DFT results

With r2SCAN with HSE06 band edges, we obtain for Ta incorporated on the La sublattice (Ta_{La}) in A-lanthanum oxide (remark: further charges may be stable) an unpaired electron number in the q = +2 state of 0.00, an unpaired electron number in the q = +1 state of 1, an unpaired electron number in the q = 0 state of 0.00, an unpaired electron number in the q = -3 state of 1 and an unpaired electron number in the q = -4 state of 0.00.